DFT results

Calculations on Zr30CoIn4CBi18 (P31m) with r²SCAN yield a volume per atom of 22.7 Å³/atom.
Calculations on the cesium potassium gold oxide Cs3KAu2O (#71) with r²SCAN yield a splitting of the top two valence bands of 0.40 eV.
Calculations on LuRhH6 (R-3m) with DD-RSH-CAM yield a calculated Eg (direct) of 3.015 eV.
Calculations on intermetallic ScCu5Au6 (#65) with r²SCAN yield an E_f of -0.19 eV atom⁻¹.
With r²SCAN, we obtain for intermetallic Co2Al5(10-11) (#194) (top layer Al, then Al and 2 Co and, on the other side, top layer Al, then 2 Co) an averaged surface energy E_surf of 1.93 J/m² and a mean direction-averaged surface stress (tensile positive) of 1.8 N/m.
Calculations on PmBr2F (#160) with r2SCAN+rVV10 yield a shortest Pm–F bond length of 2.35 Å and a shortest Pm–Br bond length of 3.05 Å.
With r²SCAN, we obtain for DyPt2Si (Pnma) (remark: metallic, and in good metals electrons carry most of the heat) an electronic thermal conductivity κe at room temperature estimated using the Wiedemann-Franz law of 11 W m⁻¹ K⁻¹, a ratio of bulk modulus to shear modulus of 2.80, a longitudinal sound velocity of 4.12 km s⁻¹, a S-wave velocity VS of 2.03 km s⁻¹, a Debye-averaged speed of sound of 2.28 km s⁻¹, a characteristic Debye temperature Θ of 262 K and a minimum phonon thermal conductivity of 0.68 W m⁻¹ K⁻¹.
Calculations on Mn5Si3 (I4mm) with r²SCAN yield a second-order elastic constant C11 of 288 GPa, a second-order elastic constant C12 of -15.1 GPa, a second-order elastic constant C13 of 80.2 GPa, a second-order elastic constant C33 of 216 GPa, a second-order elastic constant C44 of 96.5 GPa and a second-order elastic constant C66 of 52.4 GPa.
Calculations on the hafnium nitride Hf4N (#221) with r²SCAN yield an ε″ (interband, 0.5 eV) of 39, an ε″ (interband, 0.75 eV) of 28, an ε″ (interband, 1 eV) of 22, an ε″ (interband, 1.25 eV) of 24, an ε″ (interband, 1.5 eV) of 27 and an ε″ (interband, 2 eV) of 19.
With vdW-DF2, we obtain for BaSrAsI (R3m) (+1.6% biaxial strain in the (11-20) plane, other dimensions held) an energy relative to the unstrained structure of 3.538 meV per atom and an average in-plane stress (tensile positive) of 0.857 GPa.
Calculations on L12 Mn3Ge (#221) with r²SCAN yield a volume per atom of 13.8 Å³/atom.
With r²SCAN, we obtain for LaPt2Ga2 (P4/nmm) a Fermi-level density of states of 0.67 per eV per atom.
With r²SCAN, we obtain for Hg4OF6 (#186) a maximum longitudinal piezoelectric stress coefficient of 0.38 C/m2, a maximum longitudinal piezoelectric strain coefficient of 8.4 pC/N, a largest shear piezoelectric modulus d of 20.8 pC/N, a hydrostatic charge coefficient dh (absolute value) of 2.0 pC/N, a largest longitudinal open-circuit electric field per unit uniaxial stress of 57.0 mV m/N and a largest squared thickness coupling factor of 0.8 %.
Calculations on holes in HgBeTe2 (I-42d) with r2SCAN+SOC yield a Seebeck coefficient (1e+18 cm⁻³ doping, 600 K) of 542 μV/K, a Seebeck coefficient (1e+19 cm⁻³ doping, 600 K) of 346 μV/K, a Seebeck coefficient (1e+20 cm⁻³ doping, 600 K) of 167 μV/K and a Seebeck coefficient (1e+21 cm⁻³ doping, 600 K) of 59 μV/K.
Calculations on the aluminum boride Al3B8 (#71) with r²SCAN yield a calculated electronic band gap of 0.00 eV.
Calculations on SrCaLaNbO6 (#7) with r²SCAN yield a volume per atom of 14.1 Å³/atom.
With r²SCAN, we obtain for intermetallic DyCu2Al (#194) a mass density of 7.70 g/cc, an energy relative to competing phases of 15 meV per atom and an electronic DOS g(EF) of 0.56 per eV per atom.
With r2SCAN+rVV10, we obtain for the strontium scandium phosphide Sr3ScP3 (#62) a second-order elastic constant C11 of 66.5 GPa, a second-order elastic constant C12 of 34.7 GPa, a second-order elastic constant C13 of 27.2 GPa, a second-order elastic constant C22 of 92.8 GPa, a second-order elastic constant C23 of 35.1 GPa and a second-order elastic constant C33 of 73.5 GPa.
Calculations on the (112) surface of Pt2CuZn (I4/mmm) (ending in Pt2CuZn over Pt2CuZn) with r²SCAN yield a mean of the two principal surface stresses (tension positive) of 2.8 N/m.
Calculations on Y2Ag2Te3Se (Cm) with r2SCAN+rVV10 yield a calculated minimum direct band gap of 0.94 eV and a calculated E_gap with SO coupling of 0.88 eV.
Calculations on K6ZnO4 (P63mc) with r²SCAN yield a main component Vzz of the EFG tensor at Zn of -0.52 ×10²¹ V/m², an asymmetry parameter of the electric field gradient at Zn of 0.00, an unsigned quadrupole coupling constant (QCC) of Zn of 1.55 MHz and a highest pure quadrupole resonance frequency of zinc of 0.464 MHz.
With r2SCAN+rVV10, we obtain for CuGaTe4Cl4 (#14) a mean Cu Bader volume of 15.7 Å3, a mean Ga Bader volume of 10.9 Å3, a mean Te Bader volume of 33.8 Å3 and a mean Cl Bader volume of 31.6 Å3.
With a learned potential, we obtain for a-Si–Ti–O (30.3 at.% Si, 3 at.% Ti and 66.7 at.% O) a ρ of 2.226 g/cc, an atomic density of 64.996 atoms/nm³ and a mean cation coordination number of 4.019.
Calculations on C8H9NO6 (#7) with r2SCAN+rVV10 yield a 2p orbital population per N atom (occupied states) of 3.5 and an occupied N 2p band centre relative to the VBM of -6.64 eV.